Computed values

PET-OMAD, quasi-harmonic to first order, at constant pressure (on a structure that the potential relaxed and DFT didn't) predicts that LiZn₃ (space group Cmcm, no. 63) has a heat capacity at constant pressure at 300 K by a learned potential of 98.4 J/(mol K).